Computed values

When tetragonal ScLaSi [I4/mmm, No. 139] is calculated with r2SCAN, the volume of the conventional unit cell (12 atoms) is 308.2 Å³. When CuHf3N4 [Pm-3m] is calculated with r2SCAN, the conventional cell volume is 89.64 Å³ and the number of atoms in the cell is 8. We ran PBEsol on CaH2 [Fm-3m] and found that its unit cell volume is 154.3 Å³, its number of atoms in the cell is 12 and its volume per atom is 12.86 Å³. We ran rev-vdW-DF2 on monoclinic PtHfSe4 [C2/m, No. 12] and found that its unit cell volume (12 atoms) is 282.3 Å³ and its volume per atom is 23.52 Å³. We ran AM05 on tetragonal Cu2BeSiTe4 [I-42m, No. 121] and found that its volume of the unit cell (16 atoms) is 395.8 Å³ and its volume per atom is 24.74 Å³. We ran r2SCAN on LaRh2P2 [P4/nmm] and found that its unit cell volume (10 atoms) is 169.5 Å³ and its volume per atom is 16.95 Å³. When hexagonal In3Zr3Sc [P63/m, No. 176] is calculated with r2SCAN, the unit cell volume (Z = 2) is 318.4 Å³. When CdI2-type cobalt bromide is calculated with PBEsol, the unit cell volume (3 atoms) is 70.56 Å³. When cubic TiCs4Se4 [P-43m, No. 215] is calculated with LDA, the volume of the conventional unit cell is 338.0 Å³, the number of formula units Z is 1 and the volume per atom is 37.55 Å³. When orthorhombic Sc3CaLi4 [Cmmm, No. 65] is calculated with PET-OMAD-S (machine-learned potential), the cell volume is 357.3 Å³ and the number of atoms in the cell is 16. When rhombohedral Al8P6SbAs [R3m, No. 160] is calculated with PET-OMAD-S (machine-learned potential), the volume of the unit cell (hexagonal axes) is 1040 Å³ and the number of formula units Z is 3. We ran rev-vdW-DF2 on orthorhombic SnSiC2 [Pmm2, No. 25] and found that its volume of the conventional unit cell is 59.49 Å³, its number of formula units Z is 1 and its volume per atom is 14.87 Å³. We ran r2SCAN+SOC on tetragonal AlMgSr [P4/nmm, No. 129] and found that its unit cell volume (Z = 2) is 177.2 Å³. We ran PET-OMAD-S (machine-learned potential) on Ta2C [R-3m] and found that its unit-cell volume (hexagonal axes) is 123.8 Å³, its number of formula units Z is 3 and its volume per atom is 13.76 Å³. When tetragonal Ga3Nb4 [I4/mmm, No. 139] is calculated with PET-OMat-S (machine-learned potential), the unit cell volume (Z = 2) is 244.4 Å³ and the volume per atom is 17.46 Å³. When MgHfRhGa [F-43m] is calculated with PET-OMat-S (machine-learned potential), the cell volume is 272.8 Å³ and the number of formula units Z is 4.